Calculated properties

Crystal, Symmetry, System, Method, Work function φ [eV]
Ni2ThSi2(001) slab, "I4/mmm, No. 139", half a layer of Th termination above Si, DFT (r2SCAN), 2.58
Rh5CrMg2B2(110) slab, "P4/mbm, No. 127", half a layer of Cr termination above MgRh2, DFT (r2SCAN), 4.21
PbAgEr(11-21) slab, "P-62m, No. 189", half a layer of AgPb termination above 2 Pb, DFT (r2SCAN), 4.20
SrZnGa2, Cmcm, "(001) surface, 6.7 Å film", DFT (PBEsol), 2.62
Al9IrBa(0001) slab, "P63/mmc, No. 194", 3 Al termination above 3 Al, DFT (r2SCAN), 4.31
Sm8Sb3O8, C2/m, (100) surface, DFT (r2SCAN), 3.72
TiU2(10-11) slab, "P6/mmm, No. 191", -, DFT (r2SCAN), 3.77
MoNb4Ti2Hf(01-18) slab, "R-3m, No. 166", -, DFT (PBEsol), 4.54
BaY2S3, P-3m1, "(10-10) surface, ending in S (out of YS) over Y (out of YS) and BaS", DFT (r2SCAN), 3.45
VP4(010) slab, "C2/c, No. 15", 2 P termination above 2 P and V, DFT (r2SCAN), 4.62
Ba2Cd, I4/mmm, "(110) surface, 8.9 Å film", DFT (r2SCAN), 2.50
Ga3Pt3Mg(11-20) slab, "R-3, No. 148", -, DFT (r2SCAN), 4.11
Zr2HfO(31-3) slab, "C2/c, No. 15", -, DFT (r2SCAN), 3.34
Cu4Pr3Si4(114) slab, "Immm, No. 71", -, DFT (r2SCAN), 3.68
alpha-NbO2(100) slab, "I41/a, No. 88", O termination above O and Nb, DFT (r2SCAN), 3.84
Al7CuLaCa(001) slab, "P4mm, No. 99", Cu termination above 2 Al, DFT (r2SCAN), 4.39